| formula | system | theory | V$_{PBEsol}$ [Å³/atom] | E$_{f}$ (PBEsol) [eV per atom] |
|---|---|---|---|---|
| Ag$_{5}$Li$_{8}$ gamma-brass | compare: mixture | PBEsol | 16.11 | -0.178 |